CuPd(110)/N-ended ε-Fe2N-structured Ta2N(−12−11) was studied in r2SCAN+rVV10 (remark: this method failed its lab check), where its ideal work of separation (W_sep) equals 3.30 J/m², its work of adhesion Wad (at most 2γ_metal) equals 3.30 J/m² and its wetting angle equals 46 deg.

Within PBEsol, Be2STe [I-42d] (+2.4% biaxial strain in the (001) plane) (remark: without LO-TO splitting) is found to have a highest phonon wavenumber at q = 0 (without LO–TO splitting) of 573 1/cm.

the monoclinic WGaSr2O6(10-2) surface [P21/c] (a half layer of Ga termination above O) was studied in r2SCAN+U, where its surface relaxation Δz of the outer Ga atoms (relative to the slab center, outward positive) equals 0.04 angstrom.

Within r2SCAN+U, MnP4O12 [P21] is found to have an elastic modulus c44 of 22.3 GPa, an elastic modulus c55 of 27.8 GPa, an elastic modulus c66 of 35.9 GPa, an elastic modulus c15 of 15.0 GPa, an elastic modulus c25 of -2.7 GPa and an elastic modulus c35 of 11.4 GPa.

Within r2SCAN, Al4NP2As [Pm] is found to have a lowest zone-centre optic mode frequency (negative when imaginary) of 93.87 1/cm.

ZnSb2O6 [P-31m] was studied in r2SCAN, where its elastic modulus c11 equals 307 GPa, its elastic modulus c12 equals 152 GPa, its elastic modulus c13 equals 74.8 GPa, its elastic modulus c33 equals 168 GPa, its elastic modulus c44 equals 42.4 GPa and its elastic modulus c15 equals -18.5 GPa.

cubic AuV6As [Pm-3] was studied in r2SCAN, where its DOS at EF with SOC equals 0.52 per eV per atom.

Within r2SCAN+rVV10, monoclinic ZrRbS2F [P21/m] is found to have a convex hull distance ΔE_hull of 0.0 meV per atom, an E_coh per atom of 5.16 eV atom⁻¹ and a ρ of 3.54 g/cc.

Within r2SCAN+rVV10 with HSE06 band edges, a vacancy on the dysprosium sublattice (VDy) in rhombohedral DyTlSe2 [R-3m] (remark: 4f levels left out) is found to have a (0/−) charge transition level above the VBM of 0.01 eV, a (0/−) charge transition level below the CBM of 1.69 eV, a (−/2−) charge transition level above the VBM of 0.03 eV, a (−/2−) charge transition level below the CBM of 1.67 eV, a (2−/3−) charge transition level above the VBM of 0.08 eV and a (2−/3−) charge transition level below the CBM of 1.62 eV.

orthorhombic AgPrAs2 [Pnma] was studied in r2SCAN, where its unscreened Drude plasma frequency ħω_p equals 2.26 eV, its minimum unscreened plasma energy over polarizations equals 0.73 eV, its first (lowest) plasmon energy equals 14.18 eV, its solar absorptance of an opaque sample equals 54 %, its visible transmittance T_vis at a film thickness of 10 nm equals 26 % and its width of the hyperbolic frequency range equals 0.10 eV.

orthorhombic YbF3 [Pnma] (600 K) was studied in r2SCAN, where its lattice thermal conductivity along the a axis equals 2.7 W/(m K), its lattice contribution to the b-axis thermal conductivity equals 2.5 W/(m K) and its lattice thermal conductivity along the c axis equals 1.7 W/(m K).

monoclinic Pt5Sc [C2/m] was studied in r2SCAN, where its ρλ along the worst axis equals 17.0 ×10⁻¹⁶ Ω m².

tetragonal Cu3Ba2Se2Te2 [I4/mmm] was studied in r2SCAN, where its ρ equals 5.934 g/cc, its average nearest-neighbor distance equals 2.761 angstrom, its cell length a equals 5.013 angstrom, its cell length c equals 19.56 angstrom and its mean Cu-site bond distance (CN = 4) equals 2.610 angstrom.

VB [Pnma] (on the lattice of MnB) was studied in PBEsol, where its lowest zone-centre optic mode frequency (negative when imaginary) equals 320.4 1/cm.

Within r2SCAN+U, monoclinic NbFeSr2O6 [P21/c] is found to have a Vzz at the Nb nucleus of 0.72 ×10²¹ V/m², an asymmetry parameter of the electric field gradient at Nb of 0.50, a Nb quadrupolar coupling constant CQ (absolute value) of 5.60 MHz and a highest nuclear quadrupole resonance frequency of niobium of 0.915 MHz.

MgPaUO6 [P-31c] was studied in r2SCAN, where its convex hull distance ΔE_hull equals 38 meV per atom, its E_coh per atom equals 6.90 eV atom⁻¹, its ρ equals 8.03 g/cc and its heat of formation with spin-orbit effects included equals -3.529 eV atom⁻¹.